DFT results

crystal  symmetry  functional  result
Ag₂Al  C2/c  PET-OMAD-S (machine-learned potential)  conventional cell volume 192.6 Å³; number of atoms in the cell 12
Cd₂HgZnTe₄  P3m1  DFT (r2SCAN)  conventional cell volume (8 atoms) 269.1 Å³; volume per atom 33.64 Å³
MgIn₂SiN₄  P2₁  DFT (r2SCAN)  conventional cell volume (32 atoms) 414.7 Å³; volume per atom 12.96 Å³
WAl2  P6422  WC  conventional cell volume 137.3 Å³; number of formula units Z 3